[r2SCAN+rVV10] C8H5CuN2O2 [P2_1/c]: stiffness coefficient c46 = -3.1 GPa
[r2SCAN] FeMnCrSb [F-43m]: stiffness coefficient c11 = 133 GPa, stiffness coefficient c12 = 89.9 GPa, stiffness coefficient c44 = 90.7 GPa
[r2SCAN+U+rVV10] KFeCl4 (potassium tetrachloroferrate(III)) [Pnna]: stiffness coefficient c11 = 30.4 GPa, stiffness coefficient c12 = 12.6 GPa, stiffness coefficient c13 = 8.8 GPa, stiffness coefficient c22 = 20.2 GPa, stiffness coefficient c23 = 6.3 GPa, stiffness coefficient c33 = 26.9 GPa
[r2SCAN+rVV10] C17H14CuN3S [P-1]: stiffness coefficient c24 = 2.8 GPa, stiffness coefficient c25 = -0.5 GPa, stiffness coefficient c26 = 1.4 GPa, stiffness coefficient c34 = -0.3 GPa, stiffness coefficient c35 = -3.3 GPa, stiffness coefficient c36 = 0.7 GPa
[r2SCAN+rVV10] Sr2ZnBiN [P21/m]: stiffness coefficient c11 = 92.3 GPa, stiffness coefficient c12 = 27.7 GPa, stiffness coefficient c13 = 27.0 GPa, stiffness coefficient c22 = 117 GPa, stiffness coefficient c23 = 24.5 GPa, stiffness coefficient c33 = 74.0 GPa
[r2SCAN+rVV10] AlGaZnTe2Se2 [P1]: stiffness coefficient c45 = -0.1 GPa, stiffness coefficient c46 = 0.6 GPa, stiffness coefficient c56 = 0.0 GPa
[r2SCAN] ZnNi4Sc5 [P4/mmm]: stiffness coefficient c11 = 165 GPa, stiffness coefficient c12 = 79.4 GPa, stiffness coefficient c13 = 84.8 GPa, stiffness coefficient c33 = 139 GPa, stiffness coefficient c44 = 50.9 GPa, stiffness coefficient c66 = 51.8 GPa
[r2SCAN] Ag2CuGaSe4 [I-4]: stiffness coefficient c16 = -0.7 GPa
[r2SCAN+U] Ga4MnO8 [C2/m]: stiffness coefficient c44 = 76.7 GPa, stiffness coefficient c55 = 67.8 GPa, stiffness coefficient c66 = 96.2 GPa, stiffness coefficient c15 = -25.4 GPa, stiffness coefficient c25 = -19.0 GPa, stiffness coefficient c35 = -10.0 GPa
[r2SCAN+rVV10] ZnBa2S3 [Pnma]: stiffness coefficient c11 = 70.8 GPa, stiffness coefficient c12 = 36.2 GPa, stiffness coefficient c13 = 32.2 GPa, stiffness coefficient c22 = 87.0 GPa, stiffness coefficient c23 = 26.9 GPa, stiffness coefficient c33 = 89.9 GPa
[r2SCAN] V6MoRu [Amm2]: stiffness coefficient c44 = 50.3 GPa, stiffness coefficient c55 = 18.6 GPa, stiffness coefficient c66 = 100 GPa
[r2SCAN] Sc6SbSe5 [C2/m]: stiffness coefficient c46 = 26.6 GPa
[r2SCAN+rVV10] IrSr3Ba [P2_1]: stiffness coefficient c11 = 31.5 GPa, stiffness coefficient c12 = 9.7 GPa, stiffness coefficient c13 = 10.2 GPa, stiffness coefficient c22 = 32.0 GPa, stiffness coefficient c23 = 6.0 GPa, stiffness coefficient c33 = 24.5 GPa
[r2SCAN+rVV10] C22H24CoN4O8 [P-1]: stiffness coefficient c24 = 18.8 GPa, stiffness coefficient c25 = -6.9 GPa, stiffness coefficient c26 = -7.6 GPa, stiffness coefficient c34 = 7.7 GPa, stiffness coefficient c35 = -2.0 GPa, stiffness coefficient c36 = -2.4 GPa
[r2SCAN] Hf2InC [R-3m]: stiffness coefficient c11 = 292 GPa, stiffness coefficient c12 = 64.3 GPa, stiffness coefficient c13 = 64.1 GPa, stiffness coefficient c33 = 261 GPa, stiffness coefficient c44 = 79.0 GPa, stiffness coefficient c14 = 24.9 GPa
[r2SCAN+rVV10] C16H12N2O [P1]: stiffness coefficient c11 = 15.2 GPa, stiffness coefficient c12 = 6.8 GPa, stiffness coefficient c13 = 8.9 GPa, stiffness coefficient c22 = 18.0 GPa, stiffness coefficient c23 = 7.6 GPa, stiffness coefficient c33 = 14.5 GPa
[r2SCAN] RhZr [Pnma]: stiffness coefficient c44 = 52.3 GPa, stiffness coefficient c55 = 53.0 GPa, stiffness coefficient c66 = 66.3 GPa
[r2SCAN+rVV10] SrSb3Se6 [P2_1/m]: stiffness coefficient c11 = 51.1 GPa, stiffness coefficient c12 = 21.8 GPa, stiffness coefficient c13 = 16.9 GPa, stiffness coefficient c22 = 82.2 GPa, stiffness coefficient c23 = 21.3 GPa, stiffness coefficient c33 = 53.2 GPa
[r2SCAN] γ-P3N5 [Imm2]: stiffness coefficient c44 = 74.8 GPa, stiffness coefficient c55 = 124 GPa, stiffness coefficient c66 = 107 GPa
[r2SCAN+rVV10] Sr4SbNTe [Cmcm]: stiffness coefficient c44 = 21.2 GPa, stiffness coefficient c55 = 40.2 GPa, stiffness coefficient c66 = 20.9 GPa
[r2SCAN] Ag2AuAl [P4/nmm]: stiffness coefficient c11 = 159 GPa, stiffness coefficient c12 = 80.2 GPa, stiffness coefficient c13 = 109 GPa, stiffness coefficient c33 = 114 GPa, stiffness coefficient c44 = 53.3 GPa, stiffness coefficient c66 = 22.1 GPa
[r2SCAN] SnP7 [P2_1/c]: stiffness coefficient c44 = 17.9 GPa, stiffness coefficient c55 = 18.8 GPa, stiffness coefficient c66 = 15.7 GPa, stiffness coefficient c15 = -0.7 GPa, stiffness coefficient c25 = 1.4 GPa, stiffness coefficient c35 = -0.1 GPa
[r2SCAN] Y2Ru2Si2B [C2/m]: stiffness coefficient c44 = 60.4 GPa, stiffness coefficient c55 = 85.1 GPa, stiffness coefficient c66 = 95.8 GPa, stiffness coefficient c15 = -26.4 GPa, stiffness coefficient c25 = 10.4 GPa, stiffness coefficient c35 = 23.5 GPa
[r2SCAN+U] V2Si2O7 [P-1]: stiffness coefficient c44 = 75.2 GPa, stiffness coefficient c55 = 96.3 GPa, stiffness coefficient c66 = 102 GPa, stiffness coefficient c14 = 1.4 GPa, stiffness coefficient c15 = -3.3 GPa, stiffness coefficient c16 = 0.5 GPa
[r2SCAN] TmP5 (thulium pentaphosphide) [P2_1/m]: stiffness coefficient c44 = 42.3 GPa, stiffness coefficient c55 = 47.8 GPa, stiffness coefficient c66 = 46.3 GPa, stiffness coefficient c15 = -14.5 GPa, stiffness coefficient c25 = 1.9 GPa, stiffness coefficient c35 = -14.2 GPa
[r2SCAN+U] Ni2ZrSnO6 [R3]: stiffness coefficient c11 = 309 GPa, stiffness coefficient c12 = 148 GPa, stiffness coefficient c13 = 135 GPa, stiffness coefficient c33 = 267 GPa, stiffness coefficient c44 = 96.2 GPa, stiffness coefficient c14 = -5.8 GPa
[r2SCAN] NaS2 [I-42d]: stiffness coefficient c11 = 37.6 GPa, stiffness coefficient c12 = 17.0 GPa, stiffness coefficient c13 = 15.6 GPa, stiffness coefficient c33 = 33.4 GPa, stiffness coefficient c44 = 9.0 GPa, stiffness coefficient c66 = 10.3 GPa
[r2SCAN] Ru3WV2 [P4/mmm]: stiffness coefficient c11 = 446 GPa, stiffness coefficient c12 = 192 GPa, stiffness coefficient c13 = 229 GPa, stiffness coefficient c33 = 392 GPa, stiffness coefficient c44 = 110 GPa, stiffness coefficient c66 = 97.4 GPa
[r2SCAN] CaZr2Pd3 [P4/mmm]: stiffness coefficient c11 = 139 GPa, stiffness coefficient c12 = 86.6 GPa, stiffness coefficient c13 = 61.3 GPa, stiffness coefficient c33 = 155 GPa, stiffness coefficient c44 = 23.0 GPa, stiffness coefficient c66 = 41.2 GPa
[r2SCAN] Pt2HfScLa2 [Ibam]: stiffness coefficient c44 = 12.0 GPa, stiffness coefficient c55 = 35.0 GPa, stiffness coefficient c66 = 12.2 GPa
[r2SCAN+rVV10] Zr2SeS3 [Pmn21]: stiffness coefficient c44 = 6.6 GPa, stiffness coefficient c55 = 6.5 GPa, stiffness coefficient c66 = 52.4 GPa
[r2SCAN+U+rVV10] α-VO(HPO4)·2H2O: stiffness coefficient c46 = 11.9 GPa